Computed values

YRh2(111) on rhenium(10-10)
functional: r2SCAN+rVV10
work of interfacial separation: 4.35 J m-2
minimum distance across the interface d_min: 2.64 Å
contact potential difference (CPD): -1.16 eV